Computed values

VRhIrPt [Pmmm] was studied in r2SCAN, where its E_above_hull equals 24 meV atom⁻¹, its atomization energy per atom equals 6.21 eV per atom, its DOS at the Fermi level equals 0.75 per eV per atom, its γ_band equals 7.08 mJ/(mol K²), its mass density equals 16.08 g cm⁻³ and its heat of formation with spin-orbit effects included equals -0.481 eV per atom.
Within r2SCAN, CrPd6Cu [P4/mmm] is found to have an E_above_hull of 5 meV atom⁻¹, an atomization energy per atom of 4.11 eV per atom, a DOS at the Fermi level of 1.24 per eV per atom, a γ_band of 23.36 mJ/(mol K²) and a mass density of 10.84 g cm⁻³.